Task: estimate the r²SCAN+rVV10 result for AgSe$_2$O$_5$ (space group C2/c, #15).
Answer: electron m* at 12° relative to the a–b plane normal 1.8 mₑ, effective mass of electrons at an angle of 12° to the crystallographic a axis 3.5 mₑ and electron effective mass along b 7.0 mₑ

Q: What does r²SCAN+rVV10 give for PaCu$_2$Li$_2$Te$_4$ (space group C2/m, #12)?
A: The electron effective mass along b is 2.5 mₑ, the effective mass of electrons at an angle of 11° to the normal of the (100) plane is 10 mₑ and the electron m* at 11° relative to the c axis is 23 mₑ.